Compound & Space group & System & Method & Remark & Result \\
\hline
TiIr$_{2}$In & I4/mmm & - & PBEsol & - & softest optical mode frequency at q = 0 (negative if unstable) 124.0 1/cm; ρ$_{ab}$ (phonon-limited, 300 K) 35.11 μΩ·cm; c-axis electron-phonon resistivity at 300 K 4.530 μΩ·cm; λ$_{ep}$ 0.208; electronic MFP λ$_{e}$ (T = 300 K) 15.40 nm \\
Ba4MgIn & P4/mmm & - & r²SCAN & - & softest optical mode frequency at q = 0 (negative if unstable) 22.80 1/cm \\
Cs$_{2}$Mg$_{2}$Si$_{2}$O$_{7}$ & P$\bar{3}$1m & - & PBEsol & - & softest optical mode frequency at q = 0 (negative if unstable) 53.23 1/cm; direction-averaged optical dielectric constant 3.459; orientation-averaged phonon thermal conductivity at 300 K 3.474 W m⁻¹ K⁻¹; κ$_{ph}$(300 K) perpendicular to the c axis 2.618 W m⁻¹ K⁻¹; c-axis phonon thermal conductivity κ$_{ph}$ at T = 300 K 5.186 W m⁻¹ K⁻¹; orientation-averaged phonon thermal conductivity at 300 K for isotopically pure material 3.497 W m⁻¹ K⁻¹ \\
SrTe & P63/mmc & at 4.5 GPa & LDA & - & softest optical mode frequency at q = 0 (negative if unstable) 97.46 1/cm \\
Rb$_{2}$K$_{2}$Sr$_{3}$CaBi$_{4}$ & Fmm2 & - & r²SCAN & - & softest optical mode frequency at q = 0 (negative if unstable) 32.15 1/cm \\
C$_{6}$H$_{8}$N$_{2}$O$_{2}$ & P2$_{1}$/c & at 2 GPa & rVV10 & - & softest optical mode frequency at q = 0 (negative if unstable) 59.98 1/cm \\
silver cyanide & P6mm & - & optB88-vdW & doubtful: it relaxed to a cell whose proportions differ from the given one's by over 8% & softest optical mode frequency at q = 0 (negative if unstable) 140.0 1/cm \\
RuPt & P4/mmm & +2.25% shear deformation between [100] and [001] & r²SCAN & - & softest optical mode frequency at q = 0 (negative if unstable) 153.2 1/cm \\
Zn5NiO6 & C2/m & +1.5% shear strain between [100] and [010] & r²SCAN & - & softest optical mode frequency at q = 0 (negative if unstable) 137.6 1/cm \\
Ba$_{2}$AuAs & R$\bar{3}$m & - & BEEF-vdW & - & softest optical mode frequency at q = 0 (negative if unstable) 47.13 1/cm \\
PbSnSe$_{2}$ & P4/mmm & -1.6% equibiaxial strain in (001) & r²SCAN & - & softest optical mode frequency at q = 0 (negative if unstable) -70.37 1/cm \\
Ti$_{2}$TaAlC$_{2}$ & P3m1 & - & PBEsol & - & softest optical mode frequency at q = 0 (negative if unstable) 60.24 1/cm; ρ$_{ab}$ (phonon-limited, 300 K) 26.10 μΩ·cm; c-axis electron-phonon resistivity at 300 K 75.83 μΩ·cm; λ$_{ep}$ 0.215; electronic MFP λ$_{e}$ (T = 300 K) 10.50 nm \\